According to r²SCAN shifted to the HSE06 gap, NdTa3O9 [P2_1/m] (remark: 4f levels left out) has a direct-transition absorption onset at α = 1 × 10⁴ cm⁻¹ of 5.01 eV, a calculated energy difference ΔE (absorption onset minus band gap) of 0.20 eV, a direct-transition absorption onset at α = 10 × 10⁴ cm⁻¹ of 5.15 eV, an absorption coefficient at 589 nm from direct transitions of 0.00 per μm and a photovoltaic efficiency limit of a 0.5 μm film from direct optical transitions of 0.0 %.
At the r²SCAN shifted to the HSE06 gap level, TlAg2AlF6 [R-3] shows a direct-transition absorption onset at α = 1 × 10⁴ cm⁻¹ of 4.23 eV, a calculated energy difference ΔE (absorption onset minus band gap) of 0.01 eV, a direct-transition absorption onset at α = 10 × 10⁴ cm⁻¹ of 4.78 eV, an absorption coefficient at 589 nm from direct transitions of 0.00 per μm and a photovoltaic efficiency limit of a 0.5 μm film from direct optical transitions of 0.0 %.
According to r²SCAN shifted to the HSE06 gap, PmP3O9 [Cc] (remark: 4f levels left out) has a direct-transition absorption onset at α = 1 × 10⁴ cm⁻¹ of 8.18 eV, a calculated energy difference ΔE (absorption onset minus band gap) of 0.66 eV, a direct-transition absorption onset at α = 10 × 10⁴ cm⁻¹ of 8.32 eV, an absorption coefficient at 589 nm from direct transitions of 0.00 per μm and a photovoltaic efficiency limit of a 0.5 μm film from direct optical transitions of 0.0 %.
According to r²SCAN shifted to the HSE06 gap, K2GeF6 [P-3m1] has a direct-transition absorption onset at α = 1 × 10⁴ cm⁻¹ of 9.07 eV, a calculated energy difference ΔE (absorption onset minus band gap) of 0.33 eV, a direct-transition absorption onset at α = 10 × 10⁴ cm⁻¹ of 9.50 eV, an absorption coefficient at 589 nm from direct transitions of 0.00 per μm and a photovoltaic efficiency limit of a 0.5 μm film from direct optical transitions of 0.0 %.
According to r²SCAN shifted to the HSE06 gap, Ba3Np2PuO9 [C2/m] has a direct-transition absorption onset at α = 1 × 10⁴ cm⁻¹ of 3.28 eV, a calculated energy difference ΔE (absorption onset minus band gap) of 0.48 eV, a direct-transition absorption onset at α = 10 × 10⁴ cm⁻¹ of 3.32 eV, an absorption coefficient at 589 nm from direct transitions of 0.00 per μm and a photovoltaic efficiency limit of a 0.5 μm film from direct optical transitions of 2.3 %.
According to r²SCAN+U shifted to the HSE06 gap, YCr4Cm3O12 [Pm] has a direct-transition absorption onset at α = 1 × 10⁴ cm⁻¹ of 4.55 eV, a calculated energy difference ΔE (absorption onset minus band gap) of 0.24 eV, a direct-transition absorption onset at α = 10 × 10⁴ cm⁻¹ of 5.08 eV, an absorption coefficient at 589 nm from direct transitions of 0.00 per μm and a photovoltaic efficiency limit of a 0.5 μm film from direct optical transitions of 0.0 %.
At the r²SCAN shifted to the HSE06 gap level, Cs2HBO2 [Cmc21] shows a direct-transition absorption onset at α = 1 × 10⁴ cm⁻¹ of 5.30 eV, a calculated energy difference ΔE (absorption onset minus band gap) of 0.13 eV, a direct-transition absorption onset at α = 10 × 10⁴ cm⁻¹ of 5.64 eV, an absorption coefficient at 589 nm from direct transitions of 0.00 per μm and a photovoltaic efficiency limit of a 0.5 μm film from direct optical transitions of 0.0 %.
At the r²SCAN shifted to the HSE06 gap level, CsErP4O12 [P2_1/c] (remark: 4f levels left out) shows a direct-transition absorption onset at α = 1 × 10⁴ cm⁻¹ of 8.34 eV, a calculated energy difference ΔE (absorption onset minus band gap) of 0.67 eV, a direct-transition absorption onset at α = 10 × 10⁴ cm⁻¹ of 8.65 eV, an absorption coefficient at 589 nm from direct transitions of 0.00 per μm and a photovoltaic efficiency limit of a 0.5 μm film from direct optical transitions of 0.0 %.
According to r²SCAN shifted to the HSE06 gap, Ca3(BO3)2 [P-1] has a direct-transition absorption onset at α = 1 × 10⁴ cm⁻¹ of 6.91 eV, a calculated energy difference ΔE (absorption onset minus band gap) of 1.07 eV, a direct-transition absorption onset at α = 10 × 10⁴ cm⁻¹ of 7.71 eV, an absorption coefficient at 589 nm from direct transitions of 0.00 per μm and a photovoltaic efficiency limit of a 0.5 μm film from direct optical transitions of 0.0 %.
At the r²SCAN shifted to the HSE06 gap level, Na5Hf2F13 [C2/m] shows a direct-transition absorption onset at α = 1 × 10⁴ cm⁻¹ of 9.44 eV, a calculated energy difference ΔE (absorption onset minus band gap) of 0.42 eV, a direct-transition absorption onset at α = 10 × 10⁴ cm⁻¹ of 9.73 eV, an absorption coefficient at 589 nm from direct transitions of 0.00 per μm and a photovoltaic efficiency limit of a 0.5 μm film from direct optical transitions of 0.0 %.
At the r²SCAN shifted to the HSE06 gap level, SrSiN2 [Cmce] shows a direct-transition absorption onset at α = 1 × 10⁴ cm⁻¹ of 4.54 eV, a calculated energy difference ΔE (absorption onset minus band gap) of 0.73 eV, a direct-transition absorption onset at α = 10 × 10⁴ cm⁻¹ of 5.24 eV, an absorption coefficient at 589 nm from direct transitions of 0.00 per μm and a photovoltaic efficiency limit of a 0.5 μm film from direct optical transitions of 0.0 %.
According to r²SCAN+rVV10 shifted to the HSE06 gap, C10H7BF2 [P21/c] has a direct-transition absorption onset at α = 1 × 10⁴ cm⁻¹ of 3.31 eV, a calculated energy difference ΔE (absorption onset minus band gap) of 0.01 eV, a direct-transition absorption onset at α = 10 × 10⁴ cm⁻¹ of 3.61 eV, an absorption coefficient at 589 nm from direct transitions of 0.00 per μm and a photovoltaic efficiency limit of a 0.5 μm film from direct optical transitions of 2.2 %.
According to r²SCAN+U+rVV10 shifted to the HSE06 gap, Ag2FeBr4 [I-42m] has a direct-transition absorption onset at α = 1 × 10⁴ cm⁻¹ of 3.28 eV, a calculated energy difference ΔE (absorption onset minus band gap) of 0.49 eV, a direct-transition absorption onset at α = 10 × 10⁴ cm⁻¹ of 3.86 eV, an absorption coefficient at 589 nm from direct transitions of 0.00 per μm and a photovoltaic efficiency limit of a 0.5 μm film from direct optical transitions of 2.0 %.
At the r²SCAN+rVV10 shifted to the HSE06 gap level, C4H16Cl6N2Ti [Pnnm] shows a direct-transition absorption onset at α = 1 × 10⁴ cm⁻¹ of 3.80 eV, a calculated energy difference ΔE (absorption onset minus band gap) of 0.20 eV, a direct-transition absorption onset at α = 10 × 10⁴ cm⁻¹ of 3.87 eV, an absorption coefficient at 589 nm from direct transitions of 0.00 per μm and a photovoltaic efficiency limit of a 0.5 μm film from direct optical transitions of 0.4 %.
At the r²SCAN+rVV10 shifted to the HSE06 gap level, RbGeI3 [P212121] shows a direct-transition absorption onset at α = 1 × 10⁴ cm⁻¹ of 2.96 eV, a calculated energy difference ΔE (absorption onset minus band gap) of 0.16 eV, a direct-transition absorption onset at α = 10 × 10⁴ cm⁻¹ of 3.43 eV, an absorption coefficient at 589 nm from direct transitions of 0.00 per μm and a photovoltaic efficiency limit of a 0.5 μm film from direct optical transitions of 4.7 %.
According to r²SCAN+rVV10 shifted to the HSE06 gap, SnBrCl [Pnma] has a direct-transition absorption onset at α = 1 × 10⁴ cm⁻¹ of 3.43 eV, a calculated energy difference ΔE (absorption onset minus band gap) of 0.03 eV, a direct-transition absorption onset at α = 10 × 10⁴ cm⁻¹ of 3.95 eV, an absorption coefficient at 589 nm from direct transitions of 0.00 per μm and a photovoltaic efficiency limit of a 0.5 μm film from direct optical transitions of 1.5 %.